| compound | space group | case | functional | remark | result | measured |
|---|---|---|---|---|---|---|
| Cd2LuSbO6 | C2/m | - | PBEsol | - | formation energy per atom -1.92 eV atom⁻¹ | - |
| Sr2Zn2O2TeS | P3m1 | - | r2SCAN+SOC | The undoped crystal's own electrons and holes change the coefficient by 10 μV/K or more up to 10¹⁸ per cm³ at 900 K, and the second set's often at heavier doping and lower temperature too. Those values hang on the gap, and on giving electrons and holes the same relaxation time. r2SCAN usually makes a gap too narrow. HSE06 gives these bands a gap of 1.30 eV | σaa/τ at zero doping and T = 600 K 0.0013 ×10¹⁸ per Ω m s; σaa/τ at zero doping and T = 900 K 0.034 ×10¹⁸ per Ω m s; intrinsic c-axis conductivity normalised by the relaxation time τ at 600 K 0.00017 ×10¹⁸ per Ω m s; intrinsic c-axis conductivity normalised by the relaxation time τ at 900 K 0.0037 ×10¹⁸ per Ω m s | - |
| CaLa2RhO6 | P21/c | - | r2SCAN | - | bulk modulus B 150 GPa | - |
| double perovskite Ba2DySbO6 | - | point defect H(i), Δμ at the growth limit of lowest defect ΔHf | r2SCAN with HSE06 band edges | - | formation energy (charge +1, Fermi level at VBM) -1.30 eV; formation energy (charge -1, Fermi level at VBM) 6.77 eV | - |
| ordered Mg0.75Zn0.25Rh | R-3m | - | r2SCAN | - | bulk modulus B 142 GPa | - |
| Hg3Ta2(SO4)F10 | Fdd2 | - | r2SCAN+rVV10 | - | main component Vzz of the EFG tensor at Ta 16.8 ×10²¹ V/m²; tantalum electric field gradient (EFG) asymmetry parameter 0.17; magnitude of e²qQ/h at the Ta site 1289 MHz; highest zero-field quadrupole resonance frequency of the Ta nuclei 275 MHz; main component Vzz of the EFG tensor at S -2.82 ×10²¹ V/m² | - |
| Y2Pt4Al3Sn | P-4m2 | - | r2SCAN | - | Y 4d PDOS at EF (states/eV/Y atom) 0.63; Pt 5d PDOS at EF (states/eV/Pt atom) 0.32; Al 3p PDOS at EF (states/eV/Al atom) 0.35; Sn 5s PDOS at EF (states/eV/Sn atom) 0.011; Sn 5p PDOS at EF (states/eV/Sn atom) 0.24 | - |
| Ti5CoSb2 | I4/mcm | - | r2SCAN | metallic, and in good metals electrons carry most of the heat | Pugh's ratio B/G 2.06; longitudinal speed of sound 5.47 km/s; transverse wave speed cT 2.97 km/s; vm 3.31 km/s; ΘD 381 K; κL,min 0.95 W/mK | - |
| SrSi7N10 | Pc | N vacancy, site 2a at 0.63 0.13 0.3 | HSE06 | further charges may be stable | (3+/+) CTL above the VBM 1.30 eV; (3+/+) CTL below the CBM 4.02 eV; (+/0) CTL above the VBM 2.96 eV; (+/0) CTL below the CBM 2.36 eV; (0/-) CTL above the VBM 3.15 eV; (0/-) CTL below the CBM 2.17 eV | - |
| ZnIr2S4 | Fd-3m | - | PET-OMAD-S (machine-learned potential) | - | softest optical mode frequency at q = 0 (negative if unstable) 102.2 cm⁻¹; isotropic average of the lattice thermal conductivity tensor at 300 K 29.85 W/mK; average lattice thermal conductivity of the isotopically pure crystal at 300 K 30.92 W/mK | - |
| B3 aluminum phosphide | - | - | PET-MAD (a learned potential that was trained on r2SCAN), at its own relaxed structure and not DFT's | - | formation energy per atom -0.74 eV atom⁻¹ | formation enthalpy = -166.5 kJ/mol (single crystal, 298 K) |
| RhIrPd | P-3m1 | - | HSE06 | - | theoretical band gap 0.00 eV | - |